Computed values

When K₂Te₅ [C2/m, monoclinic] is calculated with r2SCAN meta-GGA, the cell volume (14 atoms) is 532.0 Å³.

When Ga₄SnBi₂Se [I4̄2m, tetragonal] is calculated with HSE06 hybrid DFT, the unit-cell volume (Z = 2) is 473.4 Å³.

We ran DFT (PBEsol) on Sc₅Ni [C2/m, monoclinic] and found that its volume of the unit cell is 249.6 Å³, its number of formula units Z is 2 and its volume per atom is 20.80 Å³.

When ScAg₃As₂O₈ [C2/m, monoclinic] is calculated with MACE-MPA-0 (machine-learned potential), the unit cell volume (Z = 2) is 397.0 Å³.

We ran r2SCAN+U on NdCuO3 [Pnma] and found that its unit cell volume (Z = 4) is 245.6 Å³ and its volume per atom is 12.28 Å³.

When NiB₂C₂ [Pnnm, orthorhombic] is calculated with DFT (PBE), the volume of the conventional unit cell (Z = 2) is 82.70 Å³.

We ran HSE06 hybrid DFT on ordered Mg₀.₂₅Zn₀.₇₅Te [R3m, rhombohedral] and found that its volume of the conventional unit cell (hexagonal axes) is 723.7 Å³ and its number of atoms in the cell is 24.

We ran EAM (force field) on AlPd₆Au [P4/mmm, tetragonal] and found that its conventional cell volume (8 atoms) is 121.8 Å³.